HfNb2 intermetallic (I4/mmm, no. 139) was studied in r2SCAN, where its unscreened Drude plasma energy equals 5.84 eV, its minimum unscreened plasma energy over polarizations equals 4.60 eV, its energy of the lowest-lying plasmon equals 12.78 eV, its plasmonic quality factor −ε1/ε2 at 633 nm equals 0.28, its solar absorptance αs (opaque) equals 34 % and its daylight transmission at 10 nm thickness equals 24 %. Within r2SCAN, Ca2IrCu3Ga4 intermetallic (P-4m2, no. 115) is found to have an unscreened Drude plasma energy of 4.95 eV, a minimum unscreened plasma energy over polarizations of 2.58 eV, an energy of the lowest-lying plasmon of 13.98 eV, a plasmonic quality factor −ε1/ε2 at 633 nm of 1.0, a solar absorptance αs (opaque) of 30 % and a daylight transmission at 10 nm thickness of 33 %. Within r2SCAN, RhAuSn4 intermetallic (P4/mmm, no. 123) is found to have an unscreened Drude plasma energy of 5.51 eV, a minimum unscreened plasma energy over polarizations of 5.34 eV, an energy of the lowest-lying plasmon of 14.07 eV, a plasmonic quality factor −ε1/ε2 at 633 nm of 0.20, a solar absorptance αs (opaque) of 36 % and a daylight transmission at 10 nm thickness of 20 %. Within r2SCAN, Hf2BSb (P63/mmc, no. 194) is found to have an unscreened Drude plasma energy of 4.68 eV, an energy of the lowest-lying plasmon of 18.36 eV, a plasmonic quality factor −ε1/ε2 at 633 nm of 0.16, a solar absorptance αs (opaque) of 45 %, a daylight transmission at 10 nm thickness of 29 % and a hyperbolic spectral bandwidth Δ(ħω) of 0.00 eV.